When SrMoO4 (I41/a) is measured, the thermal conductivity is 4.2 W/(m K) (tetragonal, single crystal, along c, 300 K). We ran Boltzmann equation in r2SCAN+U on scheelite-type strontium molybdate (I41/a, #88) and found that its ratio of the best direction's lattice thermal conductivity to the worst's at 300 K by the Boltzmann equation in r2SCAN+U is 1.17, its lattice thermal conductivity in its worst direction at 300 K by the Boltzmann equation in r2SCAN+U is 3.34 W/(m K), its mean width of the phonons, as a share of their frequency, in r2SCAN+U at 300 K is 2.1 % and its mean lattice thermal conductivity at 300 K by the Boltzmann equation in r2SCAN+U is 3.71 W/(m K). When MnSrO2I (Cmcm, #63) is calculated with Boltzmann equation in r2SCAN+U (remark: without scattering by spins), the ratio of the best direction's lattice thermal conductivity to the worst's at 300 K by the Boltzmann equation in r2SCAN+U is 6.61, the lattice thermal conductivity in its worst direction at 300 K by the Boltzmann equation in r2SCAN+U is 1.19 W/(m K) and the mean lattice thermal conductivity in r2SCAN+U at 300 K is 4.05 W/(m K).